First-principles data

According to r2SCAN, the (111) face of rock salt lutetium monoselenide (terminated by Lu over Se) has a work function φ of 3.90 eV.

According to r2SCAN, the (001) face of Zr2Ge3 (Pmmn) has a work function φ of 5.19 eV.

According to r2SCAN, the (110) face of Ti4N (Cmmm) (terminated by Ti over Ti and N) has a work function φ of 3.88 eV.

At the r2SCAN level, the (100) surface of Pt7SnSb2 (I4/mmm) (5.9 Å film) shows a work function φ of 4.71 eV.

At the r2SCAN level, the (100) face of CaAuGa (Pnma) (terminated by Ca over Ga) shows a work function φ of 2.55 eV.

According to r2SCAN, the (001) face of BaNb4O6 (P4/mmm) (terminated by BaO over 2 O) has a work function φ of 1.08 eV.

According to PBEsol, the (211) face of Zr2Ru6B (Fm-3m) has a work function φ of 4.42 eV.

At the r2SCAN level, the (112) surface of YCr2SiC (Cmcm) (ending in Cr over Si) shows a work function φ of 4.07 eV.

At the r2SCAN level, the (001) face of V3Ir2Pt (P4/mmm) (terminated by V over Ir, V and Ir) shows a work function φ of 4.42 eV.

According to r2SCAN, the (100) face of ordered MnNi2Ga0.5Al0.5 (P4/mmm) (terminated by MnNi2Al over MnNi2Ga) has a work function φ of 4.62 eV.

At the r2SCAN level, the (10-10) face of TaRu7 (P-6m2) (terminated by 2 Ru over 2 Ru and TaRu) shows a work function φ of 4.75 eV.

According to r2SCAN, the (11-20) face of Sc3PtAl3Ge2 (P-62m) (terminated by 2 Al over PtGe2) has a work function φ of 3.96 eV.

At the r2SCAN level, the (20-21) face of PtIn (P63/mmc) shows a work function φ of 4.30 eV.

According to r2SCAN+rVV10, the (110) surface of RuNi4 (I4/m) (4.0 Å film) has a work function φ of 4.66 eV.

According to r2SCAN, the (001) face of ScCu2Si (Cmcm) (9.5-Å-thick slab) has a work function φ of 3.96 eV.

According to PBEsol, the (010) surface of Hf2NiGe2 (C2/m) (5.9 Å film) has a work function φ of 4.36 eV.